compound  space group  theory  remark  result
lutetium nickelate perovskite  P2₁/c, monoclinic  r2SCAN+U  -  unit cell volume (20 atoms) 205.6 Å³
LuCa₂SbO₆  C2/m, monoclinic  MACE-MPA-0 (machine-learned potential)  -  unit cell volume 264.7 Å³; number of atoms in the cell 20
NiFeZr₂Hf₂As₂  Pm, monoclinic  r²SCAN  -  unit cell volume (8 atoms) 139.2 Å³; volume per atom 17.41 Å³
SrPbFeTaO6  F-43m  PBEsol  not the ground state  unit cell volume 502.0 Å³; number of atoms in the cell 40; volume per atom 12.55 Å³
In₂ZnMg₃  P6̄2m, hexagonal  PBE  -  unit cell volume 134.9 Å³; number of formula units Z 1
Mo₅NbTi  Fmm2, orthorhombic  PET-OMAD-S (machine-learned potential)  -  unit cell volume (Z = 4) 439.4 Å³
GaPtLaN  P4/nmm, tetragonal  HSE03  -  unit cell volume (8 atoms) 140.8 Å³
Al₃GaP₃As  Pm, monoclinic  LDA  -  unit cell volume (8 atoms) 165.1 Å³
matlockite-type lanthanum oxychloride  -  PBEsol+SOC  -  unit cell volume (6 atoms) 113.5 Å³
GaIn₄P₃Sb₂  R3m, rhombohedral  HISS  -  unit cell volume (hexagonal axes, 30 atoms) 828.0 Å³
PdAu₂SrGe  Imm2, orthorhombic  r²SCAN  -  unit cell volume (10 atoms) 210.7 Å³
GaCuMg₂Se₄  Ama2, orthorhombic  HSE06  -  unit cell volume 776.7 Å³; number of formula units Z 4
VCsI₃  P6₃/mmc, hexagonal  LDA+U  not the ground state  unit cell volume (Z = 2) 361.6 Å³
CoMnB  P4/mbm, tetragonal  r²SCAN  -  unit cell volume 113.0 Å³; number of formula units Z 4; volume per atom 9.420 Å³
NaKF₂  I4₁/amd, tetragonal  r²SCAN  -  unit cell volume 251.7 Å³; number of atoms in the cell 16
C40 NbSi2  P6222  RPBE  -  unit cell volume (Z = 3) 134.5 Å³; volume per atom 14.94 Å³
Pb6HgTe7  I4/mmm  GFN1-xTB (tight binding)  -  unit cell volume (Z = 2) 834.7 Å³; volume per atom 29.81 Å³
Ta2VSi2  P4/mbm  r2SCAN+SOC  -  unit cell volume (Z = 2) 147.9 Å³
Rb₃Te₂S  P6̄2m, hexagonal  r2SCAN+rVV10  -  unit cell volume 505.3 Å³; number of formula units Z 2
Mo2Be6C5  R-3m  r²SCAN  -  unit cell volume (hexagonal axes, Z = 3) 302.2 Å³
MgNa₂GeTe₄  I4̄, tetragonal  PBEsol0  -  unit cell volume (16 atoms) 537.4 Å³
wurtzite cadmium telluride  P6₃mc, hexagonal  Stillinger-Weber (force field)  -  unit cell volume 135.9 Å³; number of atoms in the cell 4
AgBO2  Cc  r²SCAN  -  unit cell volume (Z = 4) 228.3 Å³; volume per atom 14.27 Å³
magnesium telluromolybdate (MgMoTeO₆)  P312, trigonal  HSEsol  -  unit cell volume (Z = 1) 104.0 Å³
Al₂CoRu  Fm3̄m, cubic  PBEsol  -  unit cell volume (16 atoms) 196.3 Å³; volume per atom 12.27 Å³
Mg3BN3  P4/mmm  LDA  -  unit cell volume 73.63 Å³; number of atoms in the cell 7
Co₈Fe₆NaSb₂  P4/mmm, tetragonal  r²SCAN  -  unit cell volume (17 atoms) 241.7 Å³
AlY2LuO6  P3m1  PBEsol  -  unit cell volume 120.5 Å³; number of formula units Z 1; volume per atom 12.05 Å³
Tl₅BrF₄  C2/m, monoclinic  r2SCAN+rVV10  -  unit cell volume 463.4 Å³; number of formula units Z 2; volume per atom 23.17 Å³
RhHf₂  I4/mcm, tetragonal  r2SCAN+rVV10  -  unit cell volume 230.0 Å³; number of formula units Z 4
InScZnSe₄  P2₁/c, monoclinic  r2SCAN+rVV10  -  unit cell volume 722.7 Å³; number of formula units Z 4
Al₄CdMnO₈  F4̄3m, cubic  TM  -  unit cell volume (56 atoms) 573.3 Å³